According to LDA, an ultrathin sheet of SbSeCl (space group R-3m) (2-layer slab) has a hole mass (harmonic mean over directions) of 0.959 m_e.
According to r2SCAN, Cs<sub>2</sub>AgLuF<sub>6</sub> (space group Fm-3m) has an electron density of states mass of 0.52 m_e, an effective density of conduction states at 300 K of 9.3e+18 per cm³, a distance to the next conduction band of 2.42 eV, a hole mass of 3.5 m_e, a hole density of states mass of 19 m_e and an effective density of valence states at 300 K of 2.1e+21 per cm³.